DFT results

crystal & space group & case & method & remark & result \\
\hline
Zr3Ni3Sb4 & #220 & electrons as charge carriers & HSE06 + SOC & - & highest power factor over relaxation time (300 K) 4.8 ×10¹⁰ W/(m K² s); highest power factor over relaxation time (600 K) 12 ×10¹⁰ W/(m K² s); highest power factor over relaxation time (900 K) 19 ×10¹⁰ W/(m K² s) \\
rhombohedral MoB2(01-12)/hexagonal InN(10-10) & - & - & r2SCAN+rVV10 with HSE06 band edges & this method failed a lab check: a barrier's change between two metals on one substrate & electron barrier -0.771 eV; hole barrier 1.46 eV \\
tetragonal CuGaSe2(110) covered by orthorhombic Rb2ZnCl4(001) & - & - & r2SCAN+rVV10 & - & work of separation 0.259 J/m²; shortest distance across 2.44 Å; interface dipole -0.950 eV \\
La3Ga4Ge4 & #71 & - & DFT-r2SCAN & - & states at the Fermi level 0.44 per eV per atom \\
(100)-oriented Sr6Zr3O10S2 surface & #14 & - & DFT-r2SCAN & - & surface ionization energy 5.15 eV \\
NaInS2 & #166 & positive charge carriers (holes) & HSE06 + SOC & - & Seebeck coefficient at 600 K (doping 1e+18 per cm³) 775 μV/K; Seebeck coefficient at 600 K (doping 1e+19 per cm³) 577 μV/K; Seebeck coefficient at 600 K (doping 1e+20 per cm³) 379 μV/K; Seebeck coefficient at 600 K (doping 1e+21 per cm³) 188 μV/K \\
MoIn15Al16Sb32 & #111 & - & r2SCAN+rVV10 & - & shear modulus 23 GPa; Young's modulus 60 GPa \\
TlGaZrCl6 & #163 & - & r2SCAN+rVV10 & - & distance to the next valence band 0.01 eV \\
amorphous Mg2Ta2O7 on GaN & - & - & r2SCAN with hybrid band edges & a learned potential made the glass; this method failed a lab check: barrier for electrons & electron barrier 1.665 eV \\
BiCuPtSe3 & P212121 & - & DFT-r2SCAN & - & field gradient Vzz (Bi) -27.3 ×10²¹ V/m²; field gradient's asymmetry (Bi) 0.91; quadrupole coupling size (Bi) 279 MHz; highest NQR line (Bi) 43.2 MHz; field gradient Vzz (Cu) 2.64 ×10²¹ V/m²; field gradient's asymmetry (Cu) 0.16 \\
MgCd2Se2S & #36 & Pm substituting for Cd & DFT-HSE06 & 4f levels left out & transition level above valence band (+1/0) 2.43 eV; transition level below conduction band (+1/0) 0.04 eV \\
β-iron(II) molybdate & - & - & r2SCAN+U & has imaginary modes & most imaginary phonon frequency -94 cm-1; highest phonon frequency 991 cm-1; highest longitudinal phonon frequency at gamma 986 cm-1 \\
Li4Fe2Cr3Ti3O16 & #1 & - & r2SCAN+U & - & energy above hull 39 meV/atom; density 4.12 g/cm³ \\
ScTi5Pd6 & #71 & - & DFT-r2SCAN & - & energy of formation -0.57 eV per atom \\
Sr3(BO3)2 (strontium orthoborate) & #167 & - & DFT-r2SCAN & - & mean electron mass 0.48 electron masses \\
SrHfSiO5 & #15 & - & DFT-r2SCAN & - & field gradient Vzz (Sr) 12.6 ×10²¹ V/m²; field gradient's asymmetry (Sr) 0.88; quadrupole coupling size (Sr) 93.2 MHz; highest NQR line (Sr) 14.5 MHz; field gradient Vzz (Hf) -43.7 ×10²¹ V/m²; field gradient's asymmetry (Hf) 0.33 \\